DFT results

HSE06 with spin-orbit coupling run on HgMo3Se6 (P-6m2) finished: theoretical electronic band gap = 0.68 eV
DFT-r2SCAN run on LaMgSn(101) (Pnma) finished: E_surf = 0.87 J/m^2
LDA against the same mixture run on Tl2Cu2SnS4 (Ibam), compare: mixture finished: ΔE_LDA vs. competing-phase mixture = 46 meV/atom
DFT (LDA) run on GaAlP2 (P-4m2) finished: hole effective mass (harmonic mean over directions) = 0.266 m_e
DFT-HSE06 run on RbCaF3 (rubidium calcium trifluoride) (I4/mcm) finished: theoretical minimum direct band gap = 8.90 eV [expt.: RbCaF3 (perovskite, Pm-3m): band gap = 10.8 eV (impurity luminescence excitation spectrum)]
DFT-r2SCAN run on CsGaS3 (Cc) finished: volume = 30.4 Å^3/atom
DFT-PBEsol run on Ge5Si (P3m1) finished: lowest Γ-point phonon frequency excluding acoustic modes (imaginary reported as negative) = 54.90 1/cm, mean κ_lat (T = 300 K) = 38.06 W/m-K, basal-plane (⊥ c) lattice thermal conductivity at T = 300 K = 42.20 W/m-K, direction-averaged lattice contribution to the thermal conductivity at 300 K with every element isotopically pure = 43.10 W/m-K
GW (G0W0@PBE) run on sphalerite (zinc monosulfide) finished: theoretical electronic band gap = 3.36 eV [expt.: band gap = 3.54 eV (zincblende, 300 K, direct)]
DFT-r2SCAN run on Fe4BeSi4 (I4mm) (remark: the magnetic order is undecided) finished: magnetic moment = 0.00 μB/atom
r2SCAN, harmonic run on Na3Zn2SbO6 (C2/m) finished: frequency of the lowest-lying optic mode at the Brillouin-zone centre (r²SCAN, imaginary taken as negative) = 118 1/cm, highest zone-centre mode frequency from r²SCAN, neglecting LO–TO splitting = 619 1/cm, lowest cell-doubling phonon frequency (r2SCAN, negative if imaginary) = 71 1/cm, r²SCAN minimum phonon frequency (negative if imaginary, otherwise set to 0) = 0 1/cm, maximum phonon frequency (r2SCAN) = 641 1/cm, centre of gravity of the r²SCAN vibrational density of states = 315 1/cm
DFT-r2SCAN run on CeIr2 (Fd-3m) finished: bulk modulus B0 = 207 GPa
r2SCAN+U run on KVCl3 (P63/mmc) finished: theoretical minimum direct band gap = 3.37 eV
PBEsol+SOC run on hexagonal close-packed yttrium, +1.5% biaxial strain in the (11-20) plane, other dimensions held finished: density of states within about 0.2 eV of the Fermi energy = 2.002 states/eV per atom, ⟨vF⟩ = 2.522 10⁵ m/s
DFT-PBE run on alpha-MoB2 (P6/mmm) finished: density of states within about 0.2 eV of the Fermi energy = 0.485 states/eV per atom, ⟨vF⟩ = 6.580 10⁵ m/s
DFT-r2SCAN run on gamma-VH2 (Fm-3m) finished: theoretical electronic band gap = 0.00 eV
DFT-r2SCAN run on BaO (baria) (P63/mmc) finished: crystal density = 5.12 g/cm^3, atomisation energy per atom = 5.16 eV/atom [expt.: BaO (Fm-3m): cohesive energy = 983 kJ/mol, or 5.09 eV per atom (298 K, standard enthalpy of atomisation); BaO (halite, Fm-3m): density = 6.09 g/cm³ (calculated from molar volume)]